Computed values

Within r2SCAN meta-GGA, Rb3Ba4AgHf2Zr2Nb4O24 (No. 35) (temperature: 300) is found to have a lattice thermal conductivity along the most conductive direction at 300 K (BTE, r2SCAN) of 3.36 W m-1 K-1, a directionally averaged lattice thermal conductivity κ_l at 300 K for a monoisotopic composition (Peierls–Boltzmann equation, r2SCAN) of 3.22 W m-1 K-1, a proportion of heat-carrying phonon scattering due to four-phonon interactions in an r2SCAN BTE calculation at 300 K of 15.1 %, a phonon mean free path at 50% cumulative lattice thermal conductivity at 300 K (BTE, r2SCAN) of 5.5 nm, a lattice thermal conductivity along the a axis at 300 K from the Boltzmann transport equation with r2SCAN of 3.13 W m-1 K-1 and a phonon thermal conductivity along b at 300 K from r²SCAN Boltzmann transport calculations of 3.14 W m-1 K-1. Within r²SCAN+rVV10, ordered Ge0.5Si0.5O2 (No. 65) (temperature: 300) is found to have a lattice thermal conductivity along the most conductive direction at 300 K (BTE, r2SCAN) of 71.96 W m-1 K-1, a directionally averaged lattice thermal conductivity κ_l at 300 K for a monoisotopic composition (Peierls–Boltzmann equation, r2SCAN) of 57.98 W m-1 K-1, a proportion of heat-carrying phonon scattering due to four-phonon interactions in an r2SCAN BTE calculation at 300 K of 2.0 %, a phonon mean free path at 50% cumulative lattice thermal conductivity at 300 K (BTE, r2SCAN) of 67.8 nm, a lattice thermal conductivity along the a axis at 300 K from the Boltzmann transport equation with r2SCAN of 42.93 W m-1 K-1 and a phonon thermal conductivity along b at 300 K from r²SCAN Boltzmann transport calculations of 50.85 W m-1 K-1. Cd2Si2AsP3 (No. 5) was studied in r2SCAN meta-GGA, where its lattice thermal conductivity along the most conductive direction at 300 K (BTE, r2SCAN) equals 10.55 W m-1 K-1. Th3N4 (R-3m) was studied in r²SCAN+rVV10, where its lattice thermal conductivity along the most conductive direction at 300 K (BTE, r2SCAN) equals 6.92 W m-1 K-1. Within r2SCAN meta-GGA, CaZr4(PO4)6 (R-3) is found to have a lattice thermal conductivity along the most conductive direction at 300 K (BTE, r2SCAN) of 1.40 W m-1 K-1. Within r2SCAN meta-GGA, GaAl2N3 (No. 8) is found to have a lattice thermal conductivity along the most conductive direction at 300 K (BTE, r2SCAN) of 155.99 W m-1 K-1, a directionally averaged lattice thermal conductivity κ_l at 300 K for a monoisotopic composition (Peierls–Boltzmann equation, r2SCAN) of 134.59 W m-1 K-1, a proportion of heat-carrying phonon scattering due to four-phonon interactions in an r2SCAN BTE calculation at 300 K of 1.9 %, a phonon mean free path at 50% cumulative lattice thermal conductivity at 300 K (BTE, r2SCAN) of 624.8 nm, a lattice thermal conductivity along the a axis at 300 K from the Boltzmann transport equation with r2SCAN of 110.27 W m-1 K-1 and a phonon thermal conductivity along b at 300 K from r²SCAN Boltzmann transport calculations of 155.99 W m-1 K-1. Within r2SCAN meta-GGA, ZnGa2SiN4 (No. 121) (temperature: 300, grain: 20) is found to have a lattice thermal conductivity along the most conductive direction at 300 K (BTE, r2SCAN) of 74.04 W m-1 K-1, a directionally averaged lattice thermal conductivity κ_l at 300 K for a monoisotopic composition (Peierls–Boltzmann equation, r2SCAN) of 79.86 W m-1 K-1, a proportion of heat-carrying phonon scattering due to four-phonon interactions in an r2SCAN BTE calculation at 300 K of 3.3 %, a phonon mean free path at 50% cumulative lattice thermal conductivity at 300 K (BTE, r2SCAN) of 403.9 nm, a lattice thermal conductivity along the a axis at 300 K from the Boltzmann transport equation with r2SCAN of 74.04 W m-1 K-1 and a phonon thermal conductivity along b at 300 K from r²SCAN Boltzmann transport calculations of 74.04 W m-1 K-1. Within r2SCAN meta-GGA, YTiO3F (C2/m) is found to have a lattice thermal conductivity along the most conductive direction at 300 K (BTE, r2SCAN) of 6.10 W m-1 K-1. Within r2SCAN meta-GGA, CuGaSnTe4 (No. 82) (temperature: 300) is found to have a lattice thermal conductivity along the most conductive direction at 300 K (BTE, r2SCAN) of 4.35 W m-1 K-1, a directionally averaged lattice thermal conductivity κ_l at 300 K for a monoisotopic composition (Peierls–Boltzmann equation, r2SCAN) of 4.16 W m-1 K-1, a proportion of heat-carrying phonon scattering due to four-phonon interactions in an r2SCAN BTE calculation at 300 K of 9.6 %, a phonon mean free path at 50% cumulative lattice thermal conductivity at 300 K (BTE, r2SCAN) of 85.7 nm, a lattice thermal conductivity along the a axis at 300 K from the Boltzmann transport equation with r2SCAN of 3.95 W m-1 K-1 and a phonon thermal conductivity along b at 300 K from r²SCAN Boltzmann transport calculations of 3.95 W m-1 K-1. Within r2SCAN meta-GGA, RaMnO3 (P63/mmc) (temperature: 300) (remark: without scattering by spins) is found to have a lattice thermal conductivity along the most conductive direction at 300 K (BTE, r2SCAN) of 46.92 W m-1 K-1, a directionally averaged lattice thermal conductivity κ_l at 300 K for a monoisotopic composition (Peierls–Boltzmann equation, r2SCAN) of 17.79 W m-1 K-1, a lattice thermal conductivity along the a axis at 300 K from the Boltzmann transport equation with r2SCAN of 3.15 W m-1 K-1, a phonon thermal conductivity along b at 300 K from r²SCAN Boltzmann transport calculations of 3.15 W m-1 K-1 and a c-axis phonon thermal conductivity κ_ph at T = 300 K (Boltzmann transport equation, r²SCAN meta-GGA) of 46.92 W m-1 K-1. SrOs2O6 (No. 162) (temperature: 300, grain: 50) was studied in r2SCAN meta-GGA (remark: without scattering by spins), where its lattice thermal conductivity along the most conductive direction at 300 K (BTE, r2SCAN) equals 7.66 W m-1 K-1, its directionally averaged lattice thermal conductivity κ_l at 300 K for a monoisotopic composition (Peierls–Boltzmann equation, r2SCAN) equals 6.25 W m-1 K-1, its lattice thermal conductivity along the a axis at 300 K from the Boltzmann transport equation with r2SCAN equals 7.66 W m-1 K-1, its phonon thermal conductivity along b at 300 K from r²SCAN Boltzmann transport calculations equals 7.66 W m-1 K-1 and its c-axis phonon thermal conductivity κ_ph at T = 300 K (Boltzmann transport equation, r²SCAN meta-GGA) equals 3.33 W m-1 K-1. Within r2SCAN meta-GGA, LiZn2GaS4 (No. 121) is found to have a lattice thermal conductivity along the most conductive direction at 300 K (BTE, r2SCAN) of 16.40 W m-1 K-1 and a r2SCAN isotope effect P = (κ_pure − κ_nat)/κ_nat on the lattice thermal conductivity at 300 K of 3.69 %. CuIn2AsTe2 (No. 119) (temperature: 300) was studied in r²SCAN+rVV10, where its lattice thermal conductivity along the most conductive direction at 300 K (BTE, r2SCAN) equals 9.72 W m-1 K-1, its directionally averaged lattice thermal conductivity κ_l at 300 K for a monoisotopic composition (Peierls–Boltzmann equation, r2SCAN) equals 8.77 W m-1 K-1, its proportion of heat-carrying phonon scattering due to four-phonon interactions in an r2SCAN BTE calculation at 300 K equals 18.3 %, its phonon mean free path at 50% cumulative lattice thermal conductivity at 300 K (BTE, r2SCAN) equals 129.1 nm, its lattice thermal conductivity along the a axis at 300 K from the Boltzmann transport equation with r2SCAN equals 9.72 W m-1 K-1 and its phonon thermal conductivity along b at 300 K from r²SCAN Boltzmann transport calculations equals 9.72 W m-1 K-1. chalcopyrite CdSnP2 (No. 122) was studied in r2SCAN meta-GGA, where its lattice thermal conductivity along the most conductive direction at 300 K (BTE, r2SCAN) equals 17.71 W m-1 K-1. InIrS3 (No. 148) (temperature: 300) was studied in r²SCAN+rVV10, where its lattice thermal conductivity along the most conductive direction at 300 K (BTE, r2SCAN) equals 10.35 W m-1 K-1, its directionally averaged lattice thermal conductivity κ_l at 300 K for a monoisotopic composition (Peierls–Boltzmann equation, r2SCAN) equals 8.92 W m-1 K-1, its proportion of heat-carrying phonon scattering due to four-phonon interactions in an r2SCAN BTE calculation at 300 K equals 6.0 %, its phonon mean free path at 50% cumulative lattice thermal conductivity at 300 K (BTE, r2SCAN) equals 94.9 nm, its lattice thermal conductivity along the a axis at 300 K from the Boltzmann transport equation with r2SCAN equals 10.35 W m-1 K-1 and its phonon thermal conductivity along b at 300 K from r²SCAN Boltzmann transport calculations equals 10.35 W m-1 K-1. Within r²SCAN+rVV10, Cs2Ag2ZrSe4 (No. 132) (temperature: 300) is found to have a lattice thermal conductivity along the most conductive direction at 300 K (BTE, r2SCAN) of 0.93 W m-1 K-1, a directionally averaged lattice thermal conductivity κ_l at 300 K for a monoisotopic composition (Peierls–Boltzmann equation, r2SCAN) of 0.82 W m-1 K-1, a proportion of heat-carrying phonon scattering due to four-phonon interactions in an r2SCAN BTE calculation at 300 K of 13.0 %, a phonon mean free path at 50% cumulative lattice thermal conductivity at 300 K (BTE, r2SCAN) of 17.0 nm, a lattice thermal conductivity along the a axis at 300 K from the Boltzmann transport equation with r2SCAN of 0.93 W m-1 K-1 and a phonon thermal conductivity along b at 300 K from r²SCAN Boltzmann transport calculations of 0.93 W m-1 K-1.